Formula & Space group & Theory & Remark & Total magnetic moment [μB per formula unit] \\
\hline
monoclinic LiHCO3·H2O & Pc & r²SCAN+rVV10 & - & 0.00 \\
tetragonal ZrCoLa2O6 & P4/mmm & DFT-PBEsol & doubtful & 0.28 \\
trigonal AcLiSiS4 & P31 & HSEsol & - & 0.00 \\
CrSe & P63mc & DFT-PBEsol & another spin order may be lower & 4.0 \\